Computed values

With PET-OMAD-S (machine-learned potential), we obtain for Ta5WPt2 (P-4m2, #115) a G_VRH of 94.09 GPa, a polycrystalline Young's modulus (Hill) of 249.2 GPa, a highest zone-center phonon frequency of the computed cell of 253.5 cm^-1, an excess enthalpy over a mechanical mixture of Pm-3n W3Pt and Pm-3n Ta3Pt of -4.491 meV/atom, a ν_H of 0.324 and an isotropic aggregate V_P of 4.426 km s⁻¹.

Calculations on VTaNbN3 (P3m1, #156) with PET-OMat-S (machine-learned potential) yield a G_VRH of 96.53 GPa, a polycrystalline Young's modulus (Hill) of 259.8 GPa, a second-order elastic constant C11 of 411.1 GPa, a second-order elastic constant C12 of 188.7 GPa, a second-order elastic constant C13 of 245.1 GPa and a second-order elastic constant C33 of 342.2 GPa.

Calculations on C20H8Br2Mn2O8S2 (P-1, #2) with r²SCAN+rVV10 yield a G_VRH of 5.90 GPa, a polycrystalline Young's modulus (Hill) of 15.37 GPa and a ν_H of 0.303.

Calculations on Sc4Si2N (I4/mmm, #139) with PET-OMat-S (machine-learned potential) yield a G_VRH of 59.91 GPa, a polycrystalline Young's modulus (Hill) of 149.2 GPa, a second-order elastic constant C11 of 216.2 GPa, a second-order elastic constant C12 of 29.39 GPa, a second-order elastic constant C13 of 49.10 GPa and a second-order elastic constant C33 of 190.2 GPa.

Calculations on CuAl2BiSe2 (I-4m2, #119) with PET-OMAD-S (machine-learned potential) yield a G_VRH of 21.42 GPa, a polycrystalline Young's modulus (Hill) of 57.24 GPa, a second-order elastic constant C11 of 94.17 GPa, a second-order elastic constant C12 of 33.71 GPa, a second-order elastic constant C13 of 49.73 GPa and a second-order elastic constant C33 of 69.88 GPa.

With MACE-MPA-0 (machine-learned potential), we obtain for Mn6Fe3Co2Ni (Cc, #9) a G_VRH of 101.2 GPa, a polycrystalline Young's modulus (Hill) of 255.4 GPa, a highest zone-center phonon frequency of the computed cell of 250.3 cm^-1, a total energy with respect to the Cm configuration with 67% unlike-atom pairs of 0.574 meV/atom, a ν_H of 0.262 and an isotropic aggregate V_P of 5.988 km s⁻¹.

With PET-OMAD-S (machine-learned potential), we obtain for Sc5YN6 (P2/m, #10) a G_VRH of 152.2 GPa, a polycrystalline Young's modulus (Hill) of 361.8 GPa, a ν_H of 0.188, an isotropic aggregate V_P of 9.170 km s⁻¹, a transverse wave speed c_T in a polycrystalline solid of 5.682 km s⁻¹ and a Debye temperature derived from elastic moduli of 822.3 K.

With PET-OMat-S (machine-learned potential), we obtain for VGaGe (P3112) a G_VRH of 74.12 GPa, a polycrystalline Young's modulus (Hill) of 186.0 GPa, a second-order elastic constant C11 of 223.1 GPa, a second-order elastic constant C12 of 44.00 GPa, a second-order elastic constant C13 of 80.17 GPa and a second-order elastic constant C33 of 306.7 GPa.

With DFT-PBEsol, we obtain for K3TeO3F3 (R3, #146) a G_VRH of 16.52 GPa, a polycrystalline Young's modulus (Hill) of 42.58 GPa, a second-order elastic constant C11 of 64.94 GPa, a second-order elastic constant C12 of 29.97 GPa and a second-order elastic constant C13 of 23.46 GPa.

Calculations on IrCu (P4mm, #99) with PET-OMat-S (machine-learned potential) yield a G_VRH of 96.67 GPa, a polycrystalline Young's modulus (Hill) of 251.9 GPa, a second-order elastic constant C11 of 371.2 GPa, a second-order elastic constant C12 of 150.7 GPa, a second-order elastic constant C13 of 168.0 GPa and a second-order elastic constant C33 of 240.4 GPa.

With SevenNet-0 (machine-learned potential), we obtain for PdPt5Sn2 (I4/mmm, #139) a G_VRH of 28.27 GPa, a polycrystalline Young's modulus (Hill) of 80.54 GPa, a highest zone-center phonon frequency of the computed cell of 161.1 cm^-1, an excess enthalpy over a mechanical mixture of Pm-3m Pt3Sn and Pm-3m Pd3Sn of -12.45 meV/atom, a ν_H of 0.425 and an isotropic aggregate V_P of 3.630 km s⁻¹.

Calculations on LiSr2NTe (P4/mmm) with PBEsol+D3 yield a G_VRH of 41.76 GPa, a polycrystalline Young's modulus (Hill) of 99.76 GPa, a second-order elastic constant C11 of 123.1 GPa, a second-order elastic constant C12 of 20.96 GPa, a second-order elastic constant C13 of 28.28 GPa and a second-order elastic constant C33 of 91.09 GPa.

Calculations on HfRh4Zn2Al (P4/mmm) with PET-MAD-S 1.6 (machine-learned potential) yield a G_VRH of 89.16 GPa, a polycrystalline Young's modulus (Hill) of 229.9 GPa, a second-order elastic constant C11 of 296.9 GPa, a second-order elastic constant C12 of 97.38 GPa, a second-order elastic constant C13 of 142.4 GPa and a second-order elastic constant C33 of 278.6 GPa.

Calculations on PdCuZn (I4mm) with PET-OMAD-S (machine-learned potential) yield a G_VRH of 40.97 GPa, a polycrystalline Young's modulus (Hill) of 112.8 GPa, a second-order elastic constant C11 of 174.0 GPa, a second-order elastic constant C12 of 139.5 GPa, a second-order elastic constant C13 of 146.3 GPa and a second-order elastic constant C33 of 159.6 GPa.

With MACE-MPA-0 (machine-learned potential), we obtain for Ta2MoCo9 (P-3m1) a G_VRH of 118.5 GPa, a polycrystalline Young's modulus (Hill) of 303.2 GPa, a second-order elastic constant C11 of 405.7 GPa, a second-order elastic constant C12 of 151.5 GPa, a second-order elastic constant C13 of 130.4 GPa and a second-order elastic constant C33 of 427.4 GPa.

Calculations on Mo6PtNi2 (P-3m1) with EAM (force field) yield a G_VRH of 28.13 GPa, a polycrystalline Young's modulus (Hill) of 77.64 GPa, a second-order elastic constant C11 of 166.4 GPa, a second-order elastic constant C12 of 81.96 GPa, a second-order elastic constant C13 of 70.38 GPa and a second-order elastic constant C33 of 193.1 GPa.

With DFT-PBEsol, we obtain for Ga2S2Te (I41md, #109) a G_VRH of 20.01 GPa, a polycrystalline Young's modulus (Hill) of 48.42 GPa, a second-order elastic constant C11 of 58.92 GPa, a second-order elastic constant C12 of 13.16 GPa and a second-order elastic constant C13 of 13.56 GPa.

Calculations on Hg5S4Te (R3m) with Stillinger-Weber (force field) yield a G_VRH of 20.13 GPa, a polycrystalline Young's modulus (Hill) of 54.47 GPa, a second-order elastic constant C11 of 88.18 GPa, a second-order elastic constant C12 of 49.45 GPa, a second-order elastic constant C13 of 46.17 GPa and a second-order elastic constant C33 of 96.61 GPa.

Calculations on BaAs2P (C2/m, #12) with DFT-PBEsol yield a G_VRH of 23.19 GPa, a polycrystalline Young's modulus (Hill) of 58.95 GPa, a ν_H of 0.271, an isotropic aggregate V_P of 3.802 km s⁻¹ and a transverse wave speed c_T in a polycrystalline solid of 2.131 km s⁻¹.

With DFT-PBEsol, we obtain for ordered InP0.6As0.2Sb0.2 (R3m, #160) a G_VRH of 26.38 GPa, a polycrystalline Young's modulus (Hill) of 68.68 GPa, a second-order elastic constant C11 of 97.32 GPa, a second-order elastic constant C12 of 40.94 GPa, a second-order elastic constant C13 of 33.77 GPa and a second-order elastic constant C33 of 108.0 GPa.

With DFT-HSE06, we obtain for Mg4AgAl3 (P4/mmm, #123) (remark: doubtful: the k-mesh, or the interpolation on it, may be too coarse) a G_VRH of 28.13 GPa, a polycrystalline Young's modulus (Hill) of 72.61 GPa, a second-order elastic constant C11 of 82.68 GPa and a second-order elastic constant C12 of 50.64 GPa.

With PET-MAD-S 1.6 (machine-learned potential), we obtain for BaAgCuPb2 (P4/nmm, #129) a G_VRH of 19.90 GPa, a polycrystalline Young's modulus (Hill) of 52.63 GPa, a second-order elastic constant C11 of 76.39 GPa, a second-order elastic constant C12 of 28.55 GPa, a second-order elastic constant C13 of 42.54 GPa and a second-order elastic constant C33 of 64.42 GPa.

Calculations on CuZnAlSe3 (Cm, #8) with SevenNet-l3i5 (machine-learned potential) yield a G_VRH of 23.90 GPa, a polycrystalline Young's modulus (Hill) of 63.47 GPa, a ν_H of 0.328, an isotropic aggregate V_P of 4.414 km s⁻¹, a transverse wave speed c_T in a polycrystalline solid of 2.235 km s⁻¹ and a Debye temperature derived from elastic moduli of 263.4 K.

With PET-OMat-S (machine-learned potential), we obtain for WCuIrRh (I-4m2, #119) a G_VRH of 117.1 GPa, a polycrystalline Young's modulus (Hill) of 306.5 GPa, a second-order elastic constant C11 of 352.4 GPa, a second-order elastic constant C12 of 207.2 GPa, a second-order elastic constant C13 of 222.7 GPa and a second-order elastic constant C33 of 404.8 GPa.